Computed values

compound; space group; method; volume of the conventional unit cell (32 atoms) [Å³]; volume per atom [Å³]
SiSn; C222; GFN1-xTB (tight binding); 611.0; 19.09